Calculated properties

compound	symmetry	case	theory	result
O8 Si1 Zr3	I-42m, no. 121	Zr-site Er, 2a position with (x, y, z) = (0, 0, 0)	r2SCAN with HSE06 band edges	unpaired electrons outside 4f shells (charge +1) 0.00; unpaired electrons outside 4f shells (charge 0) 1; unpaired electrons outside 4f shells (charge -1) 0.00
HfTi3O8	P-1	Sm on Hf's site	r2SCAN with HSE06 band edges	unpaired electrons outside 4f shells (charge +3) 0.00; unpaired electrons outside 4f shells (charge +1) 0.00; unpaired electrons outside 4f shells (charge 0) 1; unpaired electrons outside 4f shells (charge -1) 0.00